First-principles data

compound  symmetry  method  result
B4PN3  P-43m  revPBE+D3(BJ)  unit cell volume 57.09 Å³; number of formula units Z 1
Ta2SiGe  Immm, #71  PET-OMAD-S (machine-learned potential)  volume of the conventional unit cell (8 atoms) 127.4 Å³
Ba2Mo2O3(O2)F8  P1, #1  r2SCAN meta-GGA  cell volume V (17 atoms) 247.5 Å³
MgRhCu2  I-4m2, #119  r2SCAN meta-GGA  cell volume (8 atoms) 106.3 Å³
Si3C2Sn  P3m1, #156  HSE06 hybrid DFT  unit cell volume 181.7 Å³; number of formula units Z 2
Sr2SbSnAs  P21/m, #11  PET-MAD-S 1.6 (machine-learned potential)  cell volume 345.9 Å³; number of atoms in the cell 10; volume per atom 34.59 Å³
scandium orthoaluminate  R-3, #148  r2SCAN meta-GGA  volume of the conventional unit cell (hexagonal axes, Z = 6) 302.1 Å³; volume per atom 10.07 Å³
orthorhombic palladium monosilicide  -  GGA-PBE  cell volume V (8 atoms) 120.4 Å³
HgInSbSe  R3m, #160  rMS-RPBEl  cell volume V (hexagonal axes, Z = 3) 399.7 Å³
Sr10Ca2Ga4Al10O32Te  I-4, #82  r2SCAN meta-GGA  cell volume (118 atoms) 1893 Å³
ScBiSe  I4/mmm, #139  HSE06 hybrid DFT  unit-cell volume 297.0 Å³; number of atoms in the cell 12
Ba2Cd2In  Immm, #71  GGA-PBEsol  unit cell volume (10 atoms) 330.6 Å³